DFT results

formula & symmetry & functional & result \\
\hline
cubic CuPdRb₂F₆ & No. 225 & SevenNet-l3i5 (machine-learned potential) & volume of the unit cell (Z = 4) 612.2 Å³ \\
TlAl3P4S16 & P-4 & HSE06+D3 & volume of the unit cell 523.4 Å³; number of formula units Z 1; volume per atom 21.81 Å³ \\
cubic InPd₂ & No. 227 & r2SCAN meta-GGA & volume of the unit cell 424.3 Å³; number of atoms in the cell 24; volume per atom 17.68 Å³ \\
monoclinic Mo₆SnS₈ & No. 10 & r2SCAN meta-GGA & volume of the unit cell 264.8 Å³; number of formula units Z 1 \\
B2 RuSc & - & DFT (PBEsol) & volume of the unit cell (Z = 1) 31.71 Å³; volume per atom 15.86 Å³ \\
triclinic Ta₄Sc₂O₂Se₁₁ & No. 2 & DFT (PBEsol) & volume of the unit cell 429.8 Å³; number of formula units Z 1 \\
cubic Cu₄TaMg & No. 216 & PET-OMAD-S (machine-learned potential) & volume of the unit cell 320.5 Å³; number of atoms in the cell 24 \\
cubic MoK₂Cl₆ & No. 225 & WC & volume of the unit cell (Z = 4) 935.9 Å³ \\
ScCu3AlO6 & R3m & DFT (PBEsol) & volume of the unit cell (hexagonal axes) 359.3 Å³; number of atoms in the cell 33 \\
InSbSe3 & R3m & rev-vdW-DF2 & volume of the unit cell (hexagonal axes, 15 atoms) 431.4 Å³ \\
hcp Co & - & r2SCAN+rVV10 & volume of the unit cell 20.96 Å³; number of atoms in the cell 2 \\
tetragonal ordered HgSe₀.₂Te₀.₈ & No. 82 & r2SCAN+D3(BJ) & volume of the unit cell 672.1 Å³; number of atoms in the cell 20 \\
trigonal Sc₂Ge₂Se₅ & No. 164 & rev-vdW-DF2 & volume of the unit cell (Z = 1) 211.2 Å³; volume per atom 23.46 Å³ \\
orthorhombic IrY₂O₅ & No. 19 & r2SCAN meta-GGA & volume of the unit cell (Z = 4) 400.0 Å³ \\
tetragonal InAgLa₆ & No. 139 & r2SCAN meta-GGA & volume of the unit cell (16 atoms) 522.7 Å³ \\
rhombohedral ordered Ga₀.₂₅Al₀.₇₅P₀.₇₅As₀.₂₅ & No. 160 & GFN1-xTB (tight binding) & volume of the unit cell (hexagonal axes) 520.0 Å³; number of atoms in the cell 24 \\
RuNi5Cu & P-6m2 & SevenNet-l3i5 (machine-learned potential) & volume of the unit cell (Z = 2) 160.8 Å³ \\
orthorhombic CaVO3 & Pnma & r2SCAN meta-GGA & volume of the unit cell 213.0 Å³; number of formula units Z 4 \\
rutile GeO₂ & No. 136 & r2SCAN+rVV10 & volume of the unit cell (Z = 2) 55.44 Å³ \\
rhombohedral Bi₂IrLiO₆ & No. 146 & r2SCAN+rVV10 & volume of the unit cell (hexagonal axes, Z = 3) 369.8 Å³ \\
monoclinic SbCl₅ & No. 14 & rVV10 & volume of the unit cell 1295 Å³; number of formula units Z 8; volume per atom 26.98 Å³ \\
ScPS4 & I-4 & optB88-vdW & volume of the unit cell 279.1 Å³; number of atoms in the cell 12 \\
hcp Al & - & PBE+D3 & volume of the unit cell (2 atoms) 32.37 Å³ \\
orthorhombic RuLa₃Ca₂ & No. 71 & r2SCAN meta-GGA & volume of the unit cell 457.3 Å³; number of atoms in the cell 12 \\
Tl2CdSnSe4 & I-42m & BEEF-vdW & volume of the unit cell (Z = 2) 492.2 Å³ \\
hexagonal SnNb₃O₆ & No. 182 & r2SCAN meta-GGA & volume of the unit cell 282.2 Å³; number of atoms in the cell 20; volume per atom 14.11 Å³ \\
trigonal InHgCsBr₆ & No. 149 & r2SCAN meta-GGA & volume of the unit cell (9 atoms) 361.8 Å³ \\
LiNbN2 & R-3m & r2SCAN meta-GGA & volume of the unit cell (hexagonal axes, 12 atoms) 124.5 Å³ \\
orthorhombic Zn₅Zr & No. 65 & PET-OMat-S (machine-learned potential) & volume of the unit cell (12 atoms) 194.4 Å³ \\
Sm3WO6(BO3) & P63 & r2SCAN meta-GGA & volume of the unit cell 349.7 Å³; number of atoms in the cell 28 \\
fcc Ir & - & r2SCAN meta-GGA & volume of the unit cell 56.94 Å³; number of atoms in the cell 4; volume per atom 14.24 Å³ \\
rhombohedral Li₂NaAs & No. 160 & DFT-LDA & volume of the unit cell (hexagonal axes, 12 atoms) 235.6 Å³; volume per atom 19.64 Å³ \\